Computed values

the Ti-Ag-Pd-Zn compound Ti8AgPdZn2 in I4/mmm (uniaxial strain ∥ [001]: -1%) was studied in DFT-r2SCAN, where its mean transverse strain equals 0.422 %.
PbGeSeO6 in P312 (uniaxial strain ∥ [0001]: -1.5%) was studied in DFT-HSE06, where its mean transverse strain equals 0.252 %.